r2SCAN meta-GGA gives TiVIrAl [F-43m] a mean atomic volume of 14.5 A^3/atom.

r2SCAN+rVV10 predicts that the Co₂Si(001)/Ta₂O₅(100) interface (remark: this method failed a lab check: work of separation) has an interface separation energy of 1.33 J m⁻².

HISS gives rhombohedral Cd₃Al₂Te₆ [R3, No. 146] (with the lattice vectors of Zn₃Al₂Te₆) a calculated smallest direct gap of 2.616 eV.

r2SCAN meta-GGA gives tetragonal MnIr₄CuAl₂ [P4/mmm, No. 123] (with the lattice vectors of MnIr₄CuGa₂) a calculated band-gap energy of 0.00 eV.

r2SCAN meta-GGA predicts that orthorhombic Ca₃BiO₃Cl₃ [Pnma, No. 62] (remark: without LO-TO splitting) has an ω_max(Γ) of 614 1/cm.

r2SCAN with HSE06 band edges predicts that a K-on-Ba substitution in cubic Ba₂AlNbO₆ [Fm3̄m, No. 225] has an ε(0/1-) − Ev of 0.47 eV and an Ec − ε(0/1-) of 4.02 eV.

r2SCAN meta-GGA gives trigonal Ti₃Pd₂AuBN₂ [P3m1, No. 156] a mean atomic volume of 11.9 A^3/atom.

r2SCAN+rVV10 predicts that the (001) facet of tetragonal Pb₉O₄Br₁₀ [P4/n, No. 85] (terminated by Br (out of 5 Br), with half a plane of Br, 4 Br (out of 5 Br) and 4 Pb beneath, from the bulk band edges) has an E_vac − E_CBM of 3.83 eV.

r2SCAN meta-GGA gives orthorhombic Co₂UN₂ [Pmmn, No. 59] a ρ_calc of 10.52 g/cm³, an E_compound − E_competing phases of 157 meV/atom, a cohesive energy of 5.68 eV/atom and a density of states at the Fermi level of 0.71 per eV per atom.

HSE06 hybrid DFT predicts that an Al-on-Si substitution in tetragonal SiSe₂ [I4̄2d, No. 122] (remark: further charges may be stable) has an ε(0/1-) − Ev of 0.34 eV and an Ec − ε(0/1-) of 2.93 eV.

PET-OMat-S+D3(BJ) (machine-learned potential) predicts that rhombohedral NaZnTeH [R3̄m, No. 166] has a frequency of the lowest Γ-point optical mode (negative values denote imaginary frequencies) of 42.98 1/cm.

r2SCAN with HSE06 band edges gives a Ta-on-Na antisite defect in orthorhombic NaTa₃O₈ [Ibam, No. 72] (growth conditions most conducive to defect formation) (remark: further charges may be stable) a defect formation energy ΔHD,q (q = +4, EF = EV) of -12.27 eV and a defect formation energy ΔHD,q (q = +3, EF = EV) of -8.77 eV.